Task: estimate the Boltzmann equation in PBEsol result for Ba4Zn4Sn19 (I-43m) (temperature: 300).
Answer: mean lattice thermal conductivity at 300 K by the Boltzmann equation in PBEsol 0.44 W/(m K), lattice thermal conductivity in its worst direction at 300 K by the Boltzmann equation in PBEsol 0.44 W/(m K), ratio of the best direction's lattice thermal conductivity to the worst's at 300 K by the Boltzmann equation in PBEsol 1.00, mean width of the phonons, as a share of their frequency, at 300 K by the Boltzmann equation in PBEsol 2.94 % and share of the lattice thermal conductivity that is tunnelling between modes at 300 K by the Boltzmann equation in PBEsol 29.97 %